Computed values

Task: estimate the PET-MAD-S 1.6 (machine-learned potential) result for MoRu5Al4 in P4/mmm.
Answer: cell volume (10 atoms) 135.8 Å³

Q: What does r2SCAN+rVV10 give for SrNdAuTe3 in Cmcm, orthorhombic?
A: The cell volume V (Z = 4) is 749.8 Å³ and the volume per atom is 31.24 Å³.

Task: estimate the r2SCAN meta-GGA result for Ba4Zn3Al in Pmm2, orthorhombic.
Answer: volume of the unit cell 282.3 Å³ and number of atoms in the cell 8

Q: What does DFT (PBEsol) give for In2Al4N3As3 in P3m1, trigonal?
A: The unit cell volume is 214.4 Å³ and the number of atoms in the cell is 12.

Task: estimate the r2SCAN+rVV10 result for Y3GaTe6 in Cmc21, orthorhombic.
Answer: unit cell volume 1285 Å³ and number of atoms in the cell 40

Task: estimate the PET-OMAD-S (machine-learned potential) result for SrSi2 in P6/mmm, hexagonal.
Answer: cell volume V 66.27 Å³ and number of atoms in the cell 3

Task: estimate the PET-OMAD-S (machine-learned potential) result for ZrTe2 in C2/m, monoclinic.
Answer: unit-cell volume (18 atoms) 521.7 Å³

Q: What does MACE-MPA-0 (machine-learned potential) give for TiGe2O6 in C2?
A: The unit-cell volume (18 atoms) is 294.0 Å³ and the volume per atom is 16.33 Å³.

Q: What does DFT (PBEsol) give for CdSc3Ag2 in P4/mmm?
A: The unit-cell volume (Z = 1) is 119.7 Å³.

Task: estimate the AM05 result for Tl2PdF3Br in Amm2, orthorhombic.
Answer: cell volume 319.9 Å³, number of atoms in the cell 14 and volume per atom 22.85 Å³

Task: estimate the DFT (PBEsol) result for La2RuTiO6 in P4/mmm, tetragonal.
Answer: unit cell volume 120.3 Å³, number of formula units Z 1 and volume per atom 12.03 Å³

Q: What does r2SCAN+rVV10 give for Ni3In in P63/mmc, hexagonal?
A: The unit-cell volume is 100.1 Å³ and the number of atoms in the cell is 8.

Q: What does r2SCAN meta-GGA give for PbLaFeTiO6 in F-43m, cubic?
A: The unit cell volume (Z = 4) is 486.2 Å³.

Q: What does PET-OMat-S (machine-learned potential) give for GaAl5B2N8 in P3m1, trigonal?
A: The volume of the conventional unit cell is 154.4 Å³ and the number of atoms in the cell is 16.

Task: estimate the r2SCAN meta-GGA result for Li3La2NpS6 in C2/m, monoclinic.
Answer: cell volume 547.0 Å³ and number of formula units Z 2

Task: estimate the r2SCAN meta-GGA result for K2PtSe2 in Immm, orthorhombic.
Answer: unit cell volume 270.7 Å³ and number of formula units Z 2

Task: estimate the DFT (PBE) result for ordered RuGe0.25Si0.75 in R3, rhombohedral.
Answer: volume of the unit cell (hexagonal axes, 24 atoms) 326.9 Å³

Task: estimate the r2SCAN meta-GGA result for α-Al2O3 in R-3c, rhombohedral.
Answer: unit cell volume (hexagonal axes, Z = 6) 255.0 Å³ and volume per atom 8.500 Å³

Task: estimate the DFT (PBEsol) result for SrInGa in P3m1, trigonal.
Answer: cell volume (3 atoms) 82.13 Å³

Task: estimate the r2SCAN meta-GGA result for CuAl2S4 in Fd-3m, cubic.
Answer: cell volume V 970.5 Å³ and number of atoms in the cell 56

Task: estimate the DFT (PBEsol) result for CrTiCN in R3m.
Answer: unit cell volume (hexagonal axes) 108.2 Å³ and number of atoms in the cell 12

Task: estimate the DFT (PBEsol) result for AuLi2 in Pnma, orthorhombic.
Answer: unit cell volume 177.2 Å³, number of formula units Z 4 and volume per atom 14.77 Å³

Task: estimate the rev-vdW-DF2 result for Sn2GePb5 in Cmm2, orthorhombic.
Answer: unit cell volume (Z = 2) 613.7 Å³ and volume per atom 38.36 Å³

Q: What does DFT (PBEsol) give for TiSnO4 in Cmm2?
A: The unit cell volume (Z = 2) is 135.7 Å³.

Q: What does DFT (PBE) give for Mg(CN)2 in P-43m, cubic?
A: The cell volume V (10 atoms) is 242.2 Å³ and the volume per atom is 24.22 Å³.

Q: What does DFT (PBEsol) give for NiCu2Si in I-4m2?
A: The unit cell volume is 88.50 Å³ and the number of formula units Z is 2.

Task: estimate the MACE-MPA-0 (machine-learned potential) result for LaAgOTe in P3m1, trigonal.
Answer: volume of the unit cell 103.8 Å³, number of formula units Z 1 and volume per atom 25.94 Å³

Task: estimate the r2SCAN meta-GGA result for YHfNi4Ga2 in P-6m2, hexagonal.
Answer: unit cell volume (8 atoms) 121.1 Å³

Q: What does rVV10 give for Ti2Li in I4/mmm, tetragonal?
A: The volume of the unit cell (6 atoms) is 108.9 Å³.

Task: estimate the r2SCAN meta-GGA result for In2Ga3BAs6 in Pm, monoclinic.
Answer: unit cell volume (12 atoms) 275.2 Å³

Task: estimate the PET-OMAD-S (machine-learned potential) result for BAl2P2As in Imm2, orthorhombic.
Answer: volume of the unit cell (Z = 2) 215.2 Å³ and volume per atom 17.93 Å³

Q: What does HSE06 hybrid DFT give for HgZn3Se2Te2 in Cm, monoclinic?
A: The unit cell volume is 441.1 Å³, the number of formula units Z is 2 and the volume per atom is 27.57 Å³.